{"compound": "Mg16TiSn7Ge8P32", "space_group": "I-4, tetragonal", "method": "r2SCANh", "magnetic moment [μB per formula unit]": 0.00}
{"compound": "Sr2Se2S", "space_group": "I41md, tetragonal", "method": "r2SCAN+rVV10", "magnetic moment [μB per formula unit]": 0.00}
{"compound": "Eu2Os3B5", "space_group": "C2, monoclinic", "method": "r2SCAN", "magnetic moment [μB per formula unit]": 0.00}
{"compound": "Y2CoIrH12", "space_group": "R-3m, rhombohedral", "method": "r2SCAN", "magnetic moment [μB per formula unit]": 0.00}
{"compound": "Mn2GeBr6", "space_group": "P-31m, trigonal", "method": "PBEsol+SOC", "remark": "another spin order may be lower", "magnetic moment [μB per formula unit]": 10.00}
{"compound": "Ca2VO4", "space_group": "I4/mmm, tetragonal", "method": "TM", "remark": "other calculations of this phase find no net moment", "magnetic moment [μB per formula unit]": 0.91}
{"compound": "Ge7Si", "space_group": "P-43m", "method": "r2SCAN", "magnetic moment [μB per formula unit]": 0.00}
{"compound": "Pb3ZrRu2O9", "space_group": "Cmmm", "method": "PBEsol", "remark": "another spin order may be lower", "magnetic moment [μB per formula unit]": 3.57}